G0W0 with spin-orbit coupling gives CdInAsS (R3m) a theoretical band gap of 0.91 eV.
r2SCAN meta-GGA predicts that CoPtCu10 (C2/m) (at 3 GPa) has a theoretical band gap of 0.00 eV.